{"formula": "MnPS3", "sg": "C2/m", "xc": "DFT (PBE)", "remark": "not the ground state", "total spin moment [μB per formula unit]": 4.94}
{"formula": "Sr2MgIrO6", "sg": "C2/m", "xc": "DFT (r2SCAN)", "total spin moment [μB per formula unit]": 0.00}
{"formula": "Ta5Mo11", "sg": "P4/mmm", "xc": "DFT (r2SCAN)", "magnetic moment [μB/formula unit]": 0.00}
{"formula": "Mn2SnS4", "sg": "Cmmm", "xc": "r2SCAN+rVV10", "total magnetic moment [μB/formula unit]": 0.00}
{"formula": "Li4PCl", "sg": "I4_1/a", "xc": "DFT (r2SCAN)", "total magnetic moment [μB/formula unit]": 0.00}
{"formula": "Zr2CoAs2", "sg": "P6_3/mmc", "xc": "v2-sregTM", "remark": "other calculations of this phase find no net moment", "total magnetic moment [μB/formula unit]": 0.73}
{"formula": "Rb2CrF6", "sg": "P-3m1", "xc": "DFT (PBE)", "net moment per formula unit [μB]": 2.00}
{"formula": "Ti8W3Rh5", "sg": "Pm-3m", "xc": "DFT (r2SCAN)", "magnetic moment per formula unit [μB]": 0.00}
{"formula": "RbAu3S2", "sg": "P-3m1", "xc": "hybrid DFT (HSE06)", "total spin moment per formula unit [μB]": 0.00}
{"formula": "alpha-sodium manganese dioxide", "xc": "DFT (PBE)", "magnetic moment [μB/formula unit]": 0.00}
{"formula": "Ba2CdH6", "sg": "Fm-3m", "xc": "hybrid DFT (HSE06)", "magnetic moment [μB/formula unit]": 0.00}
{"formula": "Na3Ni2O5", "sg": "P-1", "xc": "r2SCAN+U", "magnetic moment per formula unit [μB]": 0.00}
{"formula": "Y5Ge3", "sg": "I4/mcm", "xc": "DFT (r2SCAN)", "magnetic moment per formula unit [μB]": 0.89}
{"formula": "Pb2ZnReO6", "sg": "I4/m", "xc": "WC", "magnetic moment [μB per formula unit]": 0.43}
{"formula": "DyAg3Ga2", "sg": "P6/mmm", "xc": "LDA+U", "remark": "doubtful: the cells may be in different spin or electronic states, so their differences needn't come from the stated change; another spin order may be lower", "total spin moment [μB/formula unit]": 4.22}
{"formula": "TaTi3Pt2Al6", "sg": "P3m1", "xc": "PBEsol+SOC", "remark": "another spin order may be lower", "net moment per formula unit [μB]": 1.13}
{"formula": "Heusler Mn2VAl", "xc": "DFT (PBEsol)", "magnetic moment per formula unit [μB]": 1.98}
{"formula": "gamma′-Fe4C", "sg": "Pm-3m", "xc": "AM05", "magnetic moment [μB per formula unit]": 8.06}
{"formula": "W2FePt9", "sg": "P4/mmm", "xc": "PBEsol+SOC", "remark": "another spin order may be lower", "magnetic moment per formula unit [μB]": 2.93}
{"formula": "Eu2MgH6", "sg": "P-3m1", "xc": "DFT (PBEsol)", "magnetic moment [μB per formula unit]": 14.00}
{"formula": "SiB4CO6", "sg": "P6_3mc", "xc": "DFT (r2SCAN)", "M_tot [μB per formula unit]": 0.00}
{"formula": "MnIr8", "sg": "I4/mmm", "xc": "DFT (r2SCAN)", "M_tot [μB per formula unit]": 1.20}
{"formula": "Zr2CrWN4", "sg": "C2/m", "xc": "DFT (PBEsol)", "remark": "another spin order may be lower", "net moment [μB/formula unit]": 2.64}
{"formula": "Ca2Ag12Ga5", "sg": "R-3m", "xc": "DFT (r2SCAN)", "magnetic moment [μB per formula unit]": 0.00}
{"formula": "O'-form diphosphorus pentoxide", "xc": "DFT (r2SCAN)", "total magnetic moment per formula unit [Bohr magnetons]": 0.00}
{"formula": "Eu2In3Al", "sg": "P3m1", "xc": "DFT (r2SCAN)", "remark": "the magnetic order is undecided", "net magnetic moment [μB/formula unit]": 14.07}
{"formula": "Ni3Fe2Co2", "sg": "Imm2", "xc": "DFT (r2SCAN)", "remark": "another spin order may be lower", "net magnetic moment [μB per formula unit]": 11.12}
{"formula": "Ti3C", "sg": "P-6m2", "xc": "DFT (PBEsol)", "M_tot [μB per formula unit]": 0.00}
{"formula": "iron(III) tantalate", "sg": "C2/m", "xc": "DFT (r2SCAN)", "magnetic moment [μB/formula unit]": 0.00}
{"formula": "PbAl2S4", "sg": "I4", "xc": "r2SCAN+rVV10", "total spin moment [μB/formula unit]": 0.00}
{"formula": "Li2CdRe2N6", "sg": "R3", "xc": "DFT (PBE)", "total magnetic moment [μB per formula unit]": 0.00}
{"formula": "LaAuO2", "sg": "P2/c", "xc": "DFT (r2SCAN)", "total spin moment per formula unit [μB]": 0.00}